First-principles data

Calculations on trigonal CaInAlF₆ (P312, #149) with r²SCAN yield an elastic constant C11 of 71.7 GPa, an elastic constant C12 of 56.5 GPa, an elastic constant C13 of 22.5 GPa, an elastic constant C33 of 30.0 GPa, an elastic constant C44 of 9.0 GPa and an elastic constant C15 of 3.3 GPa. With r²SCAN, we obtain for monoclinic KNa₃RuO₅ (C2/m, #12) a VB1–VB2 splitting in the spin channel of the VBM of 0.00 eV. With r²SCAN, we obtain for Sc3Cu4Zn2 (C2/m) an interband part of Im ε(ω) at a photon energy of 3 eV of 8.5 and an interband part of Im ε(ω) at a photon energy of 5 eV of 8.3. Calculations on Sr23Hf4RuO32 (Cmmm) with r2SCAN0 yield a volume of 16.8 Å³/atom. With r2SCAN with HSE06 band edges, we obtain for a B_C center in orthorhombic MgB₂C₂ (Cmce, #64) (site 8f at 0 0.08 0.77, in the growth that favours it most) (remark: further charges may be stable) a formation energy at the VBM for charge state 0 of 1.98 eV and a formation energy at the VBM for charge state -1 of 2.72 eV. Calculations on ZnB2O4 (C2/c) (at 600 K) with r²SCAN yield a median speed of the phonons responsible for heat conduction along the easiest heat-flow direction of 3.5 km s⁻¹ and a median relaxation time τ of the heat carriers in the direction of maximum thermal conductivity of 0.75 ps. Calculations on orthorhombic Sc₂PdB₆ (Pbam, #55) with r²SCAN yield a lightness (L*) of 74, a CIE 1976 a* coordinate of -2, a b* coordinate in CIELAB colour space of 3 and a CIELAB chroma C* of 4. Calculations on cubic Sr₂ScAgO₆ (Fm-3m, #225) with MACE-MPA-0 (machine-learned potential) (remark: without LO-TO splitting) yield a highest phonon wavenumber at q = 0 (without LO–TO splitting) of 649 cm⁻¹. With r2SCAN+rVV10, we obtain for Fm-3m Ag(110) on Pnma SrCaGe(001) (remark: this method failed a lab check: work of separation) a work per unit area to separate the interface into two free surfaces of 1.54 J/m^2. Calculations on monolayer GaS stacked on monolayer PtSeTe with r2SCAN+rVV10 with HSE06 band edges (remark: this method failed a lab check: barrier for holes) yield a hole barrier from PtSeTe into GaS of 2.00 eV. With HSE06 + spin-orbit coupling, we obtain for holes in Ag2BiO3 (Pnn2) an absolute Seebeck coefficient S(T = 900 K) at doping level N = 1e+18 cm⁻³ of 668 uV/K, an absolute Seebeck coefficient S(T = 900 K) at doping level N = 1e+19 cm⁻³ of 471 uV/K, an absolute Seebeck coefficient S(T = 900 K) at doping level N = 1e+20 cm⁻³ of 278 uV/K and an absolute Seebeck coefficient S(T = 900 K) at doping level N = 1e+21 cm⁻³ of 120 uV/K. With r2SCAN with hybrid band edges, we obtain for amorphous Hf₀.₇Al₀.₃O₁.₈₅ on top of GaAs (remark: a learned potential made the glass; this method failed its lab check) a conduction-edge offset (Hf₀.₇Al₀.₃O₁.₈₅ relative to GaAs) of 2.149 eV and a valence-edge offset (hole barrier) of 2.997 eV. Calculations on the (11-20) surface of Ti3MoC4 (R-3m) (6.1 Å film) with PBEsol yield a surface energy σ of 3.57 J/m^2. With CAM-B3LYP, we obtain for orthorhombic HgMg₃Te₄ (Amm2, #38) (-2% uniaxial strain along [001]) a calculated electronic band gap of 4.18 eV. With HSE06, we obtain for Ag8Mn7ThF48 (P-1) a ρ of 4.31 g/cm^3 and a decomposition energy (negative if stable) of 17 meV atom⁻¹. Calculations on a (11-1)-oriented monoclinic As₄Te₄ surface (P2₁/c, #14) with r2SCAN+rVV10 yield a surface energy σ of 0.24 J/m^2.